Computed values

Within r²SCAN, NbCo2Cu (P4/mmm) is found to have an unscreened free-carrier plasma energy ħω_p of 1.85 eV, a smallest principal value of unscreened ħω_p of 1.74 eV, a lowest bulk plasmon energy of 9.52 eV, an α_s (opaque sample) of 36 %, a T_lum (film thickness 10 nm) of 8 % and a spectral width of the hyperbolic regime of 0.00 eV.
Within r²SCAN, Ti2NbV2B6 (Cmmm) is found to have an unscreened free-carrier plasma energy ħω_p of 3.32 eV, a smallest principal value of unscreened ħω_p of 2.84 eV, a lowest bulk plasmon energy of 22.67 eV, an α_s (opaque sample) of 44 %, a T_lum (film thickness 10 nm) of 22 % and a spectral width of the hyperbolic regime of 0.00 eV.
Within r²SCAN, Zr2Pt9Ga (P4/mmm) is found to have an unscreened free-carrier plasma energy ħω_p of 2.75 eV, a smallest principal value of unscreened ħω_p of 2.51 eV, a lowest bulk plasmon energy of 13.20 eV, an α_s (opaque sample) of 43 %, a T_lum (film thickness 10 nm) of 12 % and a spectral width of the hyperbolic regime of 0.00 eV.
ScHfSnC (P-3m1) was studied in r²SCAN, where its unscreened free-carrier plasma energy ħω_p equals 4.19 eV, its smallest principal value of unscreened ħω_p equals 1.95 eV, its lowest bulk plasmon energy equals 15.81 eV, its α_s (opaque sample) equals 47 %, its T_lum (film thickness 10 nm) equals 26 % and its spectral width of the hyperbolic regime equals 0.00 eV.
Sr3Cu2Ga4 (C2/m) was studied in r²SCAN, where its unscreened free-carrier plasma energy ħω_p equals 3.21 eV, its smallest principal value of unscreened ħω_p equals 2.16 eV, its lowest bulk plasmon energy equals 11.43 eV, its localised surface plasmon Q factor (−ε_1/ε_2) for 633 nm light equals 0.32, its α_s (opaque sample) equals 41 % and its T_lum (film thickness 10 nm) equals 33 %.
LaZrIn6 (P4/mmm) was studied in r²SCAN, where its unscreened free-carrier plasma energy ħω_p equals 4.91 eV, its smallest principal value of unscreened ħω_p equals 4.83 eV, its lowest bulk plasmon energy equals 12.26 eV, its localised surface plasmon Q factor (−ε_1/ε_2) for 633 nm light equals 0.30, its α_s (opaque sample) equals 33 % and its T_lum (film thickness 10 nm) equals 18 %.
SrAu5Al3 (Cmcm) was studied in r²SCAN, where its unscreened free-carrier plasma energy ħω_p equals 4.31 eV, its smallest principal value of unscreened ħω_p equals 3.77 eV, its localised surface plasmon Q factor (−ε_1/ε_2) for 633 nm light equals 0.67, its α_s (opaque sample) equals 33 %, its T_lum (film thickness 10 nm) equals 27 % and its spectral width of the hyperbolic regime equals 0.00 eV.
Within r²SCAN, Ag9Ga2Sn (P4/mmm) is found to have an unscreened free-carrier plasma energy ħω_p of 7.39 eV, a smallest principal value of unscreened ħω_p of 6.82 eV, a localised surface plasmon Q factor (−ε_1/ε_2) for 633 nm light of 3.8, an α_s (opaque sample) of 17 %, a T_lum (film thickness 10 nm) of 46 % and a spectral width of the hyperbolic regime of 0.00 eV.
Within r²SCAN, NiIrSn2 (Pnnm) is found to have an unscreened free-carrier plasma energy ħω_p of 5.47 eV, a smallest principal value of unscreened ħω_p of 4.19 eV, a lowest bulk plasmon energy of 15.58 eV, a localised surface plasmon Q factor (−ε_1/ε_2) for 633 nm light of 0.48, an α_s (opaque sample) of 40 % and a T_lum (film thickness 10 nm) of 36 %.
Ga2GeBi (I-42d) was studied in r2SCAN+rVV10, where its unscreened free-carrier plasma energy ħω_p equals 4.99 eV, its lowest bulk plasmon energy equals 13.92 eV, its α_s (opaque sample) equals 53 %, its T_lum (film thickness 10 nm) equals 47 %, its spectral width of the hyperbolic regime equals 0.00 eV and its average interband ε₂ between 800 and 2500 nm equals 5.2.
LaCr2Al20 (Fd-3m) was studied in r²SCAN, where its unscreened free-carrier plasma energy ħω_p equals 3.00 eV, its lowest bulk plasmon energy equals 15.99 eV, its localised surface plasmon Q factor (−ε_1/ε_2) for 633 nm light equals 0.61, its α_s (opaque sample) equals 26 %, its T_lum (film thickness 10 nm) equals 15 % and its average interband ε₂ between 800 and 2500 nm equals 94.
Within r²SCAN, Y3Ni4Zn2 (Amm2) is found to have an unscreened free-carrier plasma energy ħω_p of 3.91 eV, a smallest principal value of unscreened ħω_p of 3.50 eV, a lowest bulk plasmon energy of 13.35 eV, a localised surface plasmon Q factor (−ε_1/ε_2) for 633 nm light of 0.34, an α_s (opaque sample) of 37 % and a T_lum (film thickness 10 nm) of 26 %.
Within r²SCAN, Pd8InTe2 (C2/m) is found to have an unscreened free-carrier plasma energy ħω_p of 3.94 eV, a smallest principal value of unscreened ħω_p of 2.70 eV, a localised surface plasmon Q factor (−ε_1/ε_2) for 633 nm light of 0.35, an α_s (opaque sample) of 38 %, a T_lum (film thickness 10 nm) of 24 % and a spectral width of the hyperbolic regime of 0.00 eV.
CeIrGe (Pnma) was studied in r²SCAN, where its unscreened free-carrier plasma energy ħω_p equals 2.46 eV, its smallest principal value of unscreened ħω_p equals 2.28 eV, its lowest bulk plasmon energy equals 16.03 eV, its α_s (opaque sample) equals 45 %, its T_lum (film thickness 10 nm) equals 23 % and its spectral width of the hyperbolic regime equals 0.00 eV.
Sc6Se2S3 (C2/m) was studied in r²SCAN, where its unscreened free-carrier plasma energy ħω_p equals 2.54 eV, its smallest principal value of unscreened ħω_p equals 1.93 eV, its lowest bulk plasmon energy equals 18.76 eV, its localised surface plasmon Q factor (−ε_1/ε_2) for 633 nm light equals 0.53, its α_s (opaque sample) equals 41 % and its T_lum (film thickness 10 nm) equals 41 %.
Within r²SCAN, Mg2PdAg5 (Pbam) is found to have an unscreened free-carrier plasma energy ħω_p of 6.86 eV, a smallest principal value of unscreened ħω_p of 6.50 eV, a lowest bulk plasmon energy of 7.54 eV, a localised surface plasmon Q factor (−ε_1/ε_2) for 633 nm light of 3.2, an α_s (opaque sample) of 18 % and a T_lum (film thickness 10 nm) of 54 %.
Ta6Rh5Ir (Immm) was studied in r²SCAN, where its unscreened free-carrier plasma energy ħω_p equals 6.85 eV, its smallest principal value of unscreened ħω_p equals 6.33 eV, its lowest bulk plasmon energy equals 14.41 eV, its α_s (opaque sample) equals 36 %, its T_lum (film thickness 10 nm) equals 15 % and its spectral width of the hyperbolic regime equals 0.00 eV.
Within r²SCAN, Ir5GaAl4 (P4/mmm) is found to have an unscreened free-carrier plasma energy ħω_p of 4.28 eV, a smallest principal value of unscreened ħω_p of 4.13 eV, a lowest bulk plasmon energy of 21.84 eV, an α_s (opaque sample) of 49 %, a T_lum (film thickness 10 nm) of 33 % and a spectral width of the hyperbolic regime of 0.00 eV.
CaMnNiP2 (I-4m2) was studied in r²SCAN, where its unscreened free-carrier plasma energy ħω_p equals 3.48 eV, its smallest principal value of unscreened ħω_p equals 3.16 eV, its lowest bulk plasmon energy equals 17.23 eV, its α_s (opaque sample) equals 54 %, its T_lum (film thickness 10 nm) equals 36 % and its spectral width of the hyperbolic regime equals 0.00 eV.
La6GeAs3P2 (C2/m) was studied in r2SCAN+rVV10, where its unscreened free-carrier plasma energy ħω_p equals 2.17 eV, its smallest principal value of unscreened ħω_p equals 1.95 eV, its lowest bulk plasmon energy equals 10.53 eV, its α_s (opaque sample) equals 65 %, its T_lum (film thickness 10 nm) equals 50 % and its spectral width of the hyperbolic regime equals 0.00 eV.
Within r²SCAN, CaMg9Zn3 (C2/m) is found to have an unscreened free-carrier plasma energy ħω_p of 5.10 eV, a smallest principal value of unscreened ħω_p of 4.74 eV, a lowest bulk plasmon energy of 11.07 eV, a localised surface plasmon Q factor (−ε_1/ε_2) for 633 nm light of 1.4, an α_s (opaque sample) of 18 % and a T_lum (film thickness 10 nm) of 20 %.
Within r²SCAN, Y2Ga9Al (P4/mmm) is found to have an unscreened free-carrier plasma energy ħω_p of 5.97 eV, a smallest principal value of unscreened ħω_p of 5.22 eV, a lowest bulk plasmon energy of 14.11 eV, a localised surface plasmon Q factor (−ε_1/ε_2) for 633 nm light of 0.88, an α_s (opaque sample) of 21 % and a T_lum (film thickness 10 nm) of 10 %.
Within r²SCAN, SrAgGa2Al (I-4m2) is found to have an unscreened free-carrier plasma energy ħω_p of 5.30 eV, a smallest principal value of unscreened ħω_p of 5.11 eV, a lowest bulk plasmon energy of 12.86 eV, an α_s (opaque sample) of 43 %, a T_lum (film thickness 10 nm) of 21 % and a spectral width of the hyperbolic regime of 0.00 eV.
SrMg2CrH8 (P-3m1) was studied in r²SCAN, where its unscreened free-carrier plasma energy ħω_p equals 1.50 eV, its smallest principal value of unscreened ħω_p equals 0.60 eV, its lowest bulk plasmon energy equals 1.26 eV, its above-plasmon transparency window width equals 1.58 eV, its α_s (opaque sample) equals 80 % and its T_lum (film thickness 10 nm) equals 93 %.
Zr6C2N (P4_2/mnm) was studied in r²SCAN, where its unscreened free-carrier plasma energy ħω_p equals 3.59 eV, its smallest principal value of unscreened ħω_p equals 3.40 eV, its lowest bulk plasmon energy equals 17.18 eV, its α_s (opaque sample) equals 52 %, its T_lum (film thickness 10 nm) equals 36 % and its spectral width of the hyperbolic regime equals 0.00 eV.
Sr2RhPt3Sb4 (P-4m2) was studied in r²SCAN, where its unscreened free-carrier plasma energy ħω_p equals 4.05 eV, its smallest principal value of unscreened ħω_p equals 2.48 eV, its lowest bulk plasmon energy equals 13.83 eV, its localised surface plasmon Q factor (−ε_1/ε_2) for 633 nm light equals 0.24, its α_s (opaque sample) equals 43 % and its T_lum (film thickness 10 nm) equals 39 %.
Ca2La3 (R-3m) was studied in r²SCAN, where its unscreened free-carrier plasma energy ħω_p equals 2.50 eV, its lowest bulk plasmon energy equals 9.18 eV, its localised surface plasmon Q factor (−ε_1/ε_2) for 633 nm light equals 0.70, its α_s (opaque sample) equals 34 %, its T_lum (film thickness 10 nm) equals 31 % and its spectral width of the hyperbolic regime equals 0.00 eV.
Zr3Fe2Co (Cmmm) was studied in r²SCAN, where its unscreened free-carrier plasma energy ħω_p equals 5.02 eV, its smallest principal value of unscreened ħω_p equals 4.73 eV, its lowest bulk plasmon energy equals 16.53 eV, its α_s (opaque sample) equals 45 %, its T_lum (film thickness 10 nm) equals 21 % and its spectral width of the hyperbolic regime equals 0.00 eV.
Within r²SCAN, Ca3Ag3Ga8 (Immm) is found to have an unscreened free-carrier plasma energy ħω_p of 4.21 eV, a smallest principal value of unscreened ħω_p of 3.79 eV, a lowest bulk plasmon energy of 12.86 eV, a localised surface plasmon Q factor (−ε_1/ε_2) for 633 nm light of 0.10, an α_s (opaque sample) of 39 % and a T_lum (film thickness 10 nm) of 16 %.
Within r²SCAN, Sc3Mg3PdPt2 (P-62m) is found to have an unscreened free-carrier plasma energy ħω_p of 3.25 eV, a smallest principal value of unscreened ħω_p of 2.65 eV, a lowest bulk plasmon energy of 10.81 eV, a localised surface plasmon Q factor (−ε_1/ε_2) for 633 nm light of 0.50, an α_s (opaque sample) of 36 % and a T_lum (film thickness 10 nm) of 31 %.
Ca2RhPtN (P4/mmm) was studied in r²SCAN, where its unscreened free-carrier plasma energy ħω_p equals 4.44 eV, its smallest principal value of unscreened ħω_p equals 2.81 eV, its lowest bulk plasmon energy equals 7.19 eV, its localised surface plasmon Q factor (−ε_1/ε_2) for 633 nm light equals 0.68, its α_s (opaque sample) equals 38 % and its T_lum (film thickness 10 nm) equals 36 %.
ZrCuSi2 (P4/nmm) was studied in r²SCAN, where its unscreened free-carrier plasma energy ħω_p equals 4.28 eV, its smallest principal value of unscreened ħω_p equals 3.39 eV, its lowest bulk plasmon energy equals 18.11 eV, its α_s (opaque sample) equals 45 %, its T_lum (film thickness 10 nm) equals 22 % and its spectral width of the hyperbolic regime equals 0.00 eV.